Computed values

formula, space group, functional, θCW [K]
NaCr3O8, C2/m, r²SCAN+U, -1.9
SrGd2F8, C2/m, r2SCAN, -1.6
TlPbVCl6, P312, r²SCAN+U+rVV10, 7.3
Ni2TiO4, Fd-3m, r²SCAN+U, 14
SrCrVO5, C2/c, r2SCAN, -221
C20H18N4O15P2V4, P-1, r²SCAN+rVV10, -3.4
Rb4RuO5, C2, r2SCAN, -13
Li4RuTcO6, C2, r2SCAN, -238
RbSrCrF6, Imma, r²SCAN+U, 4.5